Calculated properties

At the r2SCAN level, a (010) slab of monoclinic ZrPbO4 (P2/c, no. 13) (on: anion) shows an energy of adsorption Ead of H bound to an anion of -1.68 eV.